{"compound": "NaLaZr2O6", "space_group": "Cm", "method": "MACE-MPA-0 (machine-learned potential)", "cell volume [Å³]": 292.0, "number of atoms in the cell": 20, "volume per atom [Å³]": 14.60}
{"compound": "Au2MnGeS4", "space_group": "I-42m, No. 121", "method": "MACE-MPA-0 (machine-learned potential)", "volume of the conventional unit cell [Å³]": 346.0, "number of formula units Z": 2, "volume per atom [Å³]": 21.62}